| Crystal | Space group | Case | Functional | Result |
|---|---|---|---|---|
| KAsO2 | Pbcm | at 300 K | r²SCAN | median speed (heat carriers along the worst direction) 1.4 km/s; median lifetime (heat carriers along the worst direction) 12 ps |
| monoclinic manganese tantalum oxide MnTaO4 | C2/m | at T = 300 K | r2SCAN+U | median speed (heat carriers along the worst direction) 2.3 km/s; median lifetime (heat carriers along the worst direction) 11 ps |
| orthorhombic Ga5P3Se2S | Pmm2 | at T = 600 K | r²SCAN | median speed (heat carriers along the worst direction) 1.7 km/s; median lifetime (heat carriers along the worst direction) 31 ps |
| triclinic LiPbP3O9 | P-1 | at T = 300 K | r²SCAN | median speed (heat carriers along the worst direction) 1.3 km/s |